Calculated properties

r2SCAN + spin-orbit coupling run on Tl2IBr3 (Ibam) finished: SOC-corrected r2SCAN band gap = 1.89 eV
r2SCAN + spin-orbit coupling run on Cl₂CuFr (#63) finished: SOC-corrected r2SCAN band gap = 2.30 eV
r2SCAN + spin-orbit coupling run on H₂S₂SeTh₂ (#166) finished: SOC-corrected r2SCAN band gap = 2.93 eV
r2SCAN + spin-orbit coupling run on MgGeSb2 (I-42d) finished: SOC-corrected r2SCAN band gap = 0.60 eV
r2SCAN + spin-orbit coupling run on NiPaRbS₃ (#63) finished: SOC-corrected r2SCAN band gap = 0.50 eV
r2SCAN + spin-orbit coupling run on LiTlMgF6 (P42nm) finished: SOC-corrected r2SCAN band gap = 4.06 eV
r2SCAN + spin-orbit coupling run on Al₂F₇Fr (#10) finished: SOC-corrected r2SCAN band gap = 7.41 eV
r2SCAN + spin-orbit coupling run on AsAuO₈P₂ (#12) finished: SOC-corrected r2SCAN band gap = 1.76 eV
r2SCAN + spin-orbit coupling run on HgO₆Pb₂S (#5) finished: SOC-corrected r2SCAN band gap = 2.89 eV
r2SCAN + spin-orbit coupling run on Bi6MgO8(SO4)2 (C2) finished: SOC-corrected r2SCAN band gap = 3.24 eV
r2SCAN + spin-orbit coupling run on STe₂Y₂ (#72) finished: SOC-corrected r2SCAN band gap = 0.17 eV
r2SCAN + spin-orbit coupling run on Cl₅P₄S₄Ta (#2) finished: SOC-corrected r2SCAN band gap = 1.81 eV
r2SCAN + spin-orbit coupling run on CaCdCl₂O₂Pb (#8) finished: SOC-corrected r2SCAN band gap = 3.17 eV
r2SCAN + spin-orbit coupling run on SrGeSe2 (C2/c) finished: SOC-corrected r2SCAN band gap = 1.54 eV